{"compound": "ruthenium tetroxide", "space_group": "C2/c", "method": "optB86b-vdW", "magnetic moment [μB/atom]": 0.00}
{"compound": "HfSiAs", "space_group": "P4/nmm", "method": "r2SCAN+rVV10", "formation energy [eV/atom]": -0.78}
{"compound": "ordered AuIn1.5Ga0.5", "space_group": "P-4m2", "method": "r²SCAN", "nearest neighbours (Au–Ga) [Å]": 2.77, "nearest neighbours (Au–In) [Å]": 2.77}
{"compound": "zinc-blende boron nitride", "system": "aluminum hopping between interstitial positions, +3 charge state", "method": "RPA+ on HSE06's orbitals", "remark": "this method missed its lab check", "migration barrier (in all three dimensions) [eV]": 2.67}
{"compound": "fluoborite (Mg3(BO3)F3)", "system": "chlorine substituting for oxygen", "method": "HSE", "transition level above valence band (+1/-1) [eV]": 5.41, "transition level below conduction band (+1/-1) [eV]": 2.18}
{"compound": "La4Te3S4", "space_group": "C2/m", "method": "r2SCAN+rVV10", "elastic constant (C11) [GPa]": 79.1, "elastic constant (C12) [GPa]": 37.1, "elastic constant (C13) [GPa]": 32.8, "elastic constant (C22) [GPa]": 71.5, "elastic constant (C23) [GPa]": 35.7, "elastic constant (C33) [GPa]": 77.5}
{"compound": "alpha-silver gallium oxide", "system": "oxygen self-interstitial", "method": "r2SCAN with HSE06 band edges", "unpaired electrons (charge +1)": 1, "unpaired electrons (charge 0)": 2, "unpaired electrons (charge -1)": 1}
{"compound": "Ba2Cu6P3", "space_group": "P-62m", "system": "calcium substituting for barium, 1 in every 6 substituted", "method": "r²SCAN", "density of states within about 0.4 eV of the Fermi level [states/eV per atom]": 0.203}